Computed values

crystal, symmetry, theory, result
tetragonal GaGeMoO6, P42nm, r2SCAN+U and HSE06, highest polar LO phonon frequency 812 cm-1
LaEuH5, I41md, hybrid DFT (HSE06), computed spin-resolved band gap (one channel) 2.06 eV
monoclinic C10H16N2O4, P21, r2SCAN + spin-orbit coupling, valence-band spin splitting 0.00 meV; conduction band spin-splitting energy 0.00 meV
monoclinic Sr3Pd3Cu, C2/m, DFT (r2SCAN), E_form -0.49 eV atom⁻¹